When Zn4Te3Se in No. 215 is calculated with PET-OMAD-S (machine-learned potential), the unit cell volume is 212.4 Å³ and the number of atoms in the cell is 8.
When Co3Al4 in No. 139 is calculated with SevenNet-l3i5 (machine-learned potential), the cell volume is 174.4 Å³ and the number of formula units Z is 2.
When Bi6WO12 in No. 148 is calculated with r²SCAN+rVV10, the cell volume (hexagonal axes) is 865.3 Å³ and the number of atoms in the cell is 57.
We ran MACE-MPA-0+D3(BJ) (machine-learned potential) on In8Te3Se3S2 in No. 156 and found that its volume of the conventional unit cell (16 atoms) is 501.5 Å³.
When TaMoN in No. 129 is calculated with r²SCAN+rVV10, the unit cell volume (6 atoms) is 73.56 Å³.
When B2 AgMg in No. 221 is calculated with PBEsol, the unit cell volume (2 atoms) is 35.36 Å³.
When cotunnite SrF2 is calculated with PBEsol, the cell volume V (Z = 4) is 173.7 Å³.
We ran r²SCAN+U on AlIr5V6O24 in No. 12 and found that its unit cell volume is 1737 Å³ and its number of atoms in the cell is 144.
When MoW7N8 in No. 44 is calculated with PBEsol, the unit cell volume is 318.6 Å³, the number of formula units Z is 2 and the volume per atom is 9.956 Å³.
We ran r²SCAN+D3(BJ) on In3SeF7 in P3m1 and found that its unit cell volume (Z = 1) is 230.8 Å³.
We ran PBEsol on In2Al2S2TeSe in No. 6 and found that its unit cell volume (8 atoms) is 191.5 Å³.
We ran r2SCAN on Co5Si2 in C2/m and found that its unit-cell volume (28 atoms) is 298.8 Å³.